1. orthorhombic Y<sub>2</sub>RhAuAl<sub>4</sub> [No. 38]: MS2 (remark: doubtful: it includes the strain energy of another functional's geometry) formation energy -0.79 eV/atom
2. monoclinic Cu<sub>2</sub>MgMn<sub>2</sub>O<sub>6</sub> [No. 12]: r²SCAN+U formation energy -1.74 eV/atom